DFT results

According to r2SCAN, tetragonal CaLa2Sn (space group P4/mmm) has an interband ε2 (0.5 eV) of 55, an interband ε2 (0.75 eV) of 31, an interband ε2 (1 eV) of 29, an interband ε2 (1.25 eV) of 22, an interband ε2 (1.5 eV) of 21 and an interband ε2 (2 eV) of 15.